Compound  Symmetry  Case  Functional  Result
Ti2SiGe  Pmc2_1, orthorhombic  (1,1) superlattice  PBEsol+DMFT  electronic specific heat coefficient 2.516 mJ/(mol K²)
TlTeF5  Pnma  -  r2SCAN+rVV10  entropy of lattice vibrations at 50 K 46.2 J/(mol K); entropy of lattice vibrations at 100 K 99.4 J/(mol K); entropy of lattice vibrations at 200 K 179.2 J/(mol K); entropy of lattice vibrations at 298 K 236.6 J/(mol K); entropy of lattice vibrations at 600 K 349.3 J/(mol K); entropy of lattice vibrations at 1000 K 436.8 J/(mol K)
CdSnSb2  I-42d  -  r2SCAN  lowest zone-center optical phonon frequency (negative if imaginary) 35.07 1/cm; coefficient of linear expansion at 300 K averaged over the three principal axes 5.368 10⁻⁶/K; Grüneisen γ(300 K) 0.601; Cp(300 K) 97.08 J/(mol K); entropy at 298.15 K 179.36 J/(mol K)
NbFeIr  Imma  -  r2SCAN  energy above the convex hull 63 meV per atom; cohesive energy Ec 6.40 eV/atom; electronic density of states at the Fermi level N(EF) 0.83 per eV per atom; unrenormalized Sommerfeld coefficient γ0 5.85 mJ/(mol K²); density 12.75 g/cm³; formation energy with SOC -0.341 eV/atom